Computed values

We ran mBEEF on SrMg2P2O8 (R-3) (remark: doubtful: it includes the strain energy of another functional's geometry) and found that its formation energy is -3.03 eV/atom.

When cesium silver antimony chloride double perovskite is calculated with r2SCAN, corrected for spin-orbit coupling, the formation energy is -1.52 eV/atom.

We ran r²SCAN on Ag$_2$Ga$_4$Al$_3$ (C2/m) and found that its formation energy is 0.06 eV/atom.

When RuIr$_3$O$_8$ (Immm) is calculated with MS2 (remark: doubtful: it includes the strain energy of another functional's geometry), the formation energy is -0.95 eV/atom.

We ran r²SCAN on CaPb2Nb3O9 (P-3m1) and found that its formation energy is -2.49 eV/atom.

When Ag$_2$AlBO$_4$ (Pca2$_1$) is calculated with r²SCAN, the formation energy is -1.85 eV/atom.

We ran GGA-PBEsol on orthorhombic LuFeO$_3$ (Pnma) and found that its formation energy is -2.44 eV/atom.

We ran GGA-PBEsol on Sc$_{15}$Ru$_8$OsPt$_7$Si (Cm) and found that its formation energy is -0.87 eV/atom.

We ran HSE on Ba2TiSnSe6 (Fm-3m) and found that its formation energy is -1.22 eV/atom.

When U$_2$Rh$_2$Sn (P4/mbm) is calculated with r²SCAN, the formation energy is -0.62 eV/atom.

We ran r²SCAN on YNi$_4$P$_3$ (P4/mmm) and found that its formation energy is -0.86 eV/atom.

We ran optB88-vdW on GeIn$_2$S$_2$Te$_2$ (R3m) and found that its formation energy is -0.43 eV/atom.

We ran r²SCAN on TaW (Pm-3m) and found that its formation energy is -0.10 eV/atom.

When Zn2BeO3 (Imm2) is calculated with r²SCAN, the formation energy is -2.02 eV/atom.

We ran r2SCAN+rVV10 on Na3Sr3SbAs2 (P-62m) and found that its formation energy is -1.05 eV/atom.

We ran LDA on ordered In$_2$S$_2$Te$_{0.5}$Se$_{0.5}$ (C2/m) (remark: doubtful: it includes the strain energy of another functional's geometry) and found that its formation energy is -0.45 eV/atom.

We ran r2SCAN+rVV10 on C4H7AsO2S2 (Fdd2) and found that its formation energy is -0.33 eV/atom.

When Sr4Zn (I4/mmm) is calculated with GGA-PBEsol, the formation energy is -0.05 eV/atom.

When Y4Sn3 (I-43d) is calculated with r²SCAN, the formation energy is -0.89 eV/atom.

We ran GGA-PBEsol on BaIrPb (P4/nmm) and found that its formation energy is -0.18 eV/atom.

We ran HSE06+D3 on CuI (copper iodide) (Pnma) and found that its formation energy is -0.25 eV/atom. In experiments on CuI (F-43m), the formation enthalpy is -67.8 kJ/mol (298.15 K).

We ran r2SCAN+rVV10 on SrPrCuSe$_3$ (Pnma) and found that its formation energy is -1.78 eV/atom.

We ran RPA@r2SCAN on TaMo3W2Al2 (I4mm) and found that its formation energy is 0.02 eV/atom.

When Mo2Ni7 (C2/m) is calculated with LAK (remark: doubtful: it includes the strain energy of another functional's geometry), the formation energy is 0.14 eV/atom.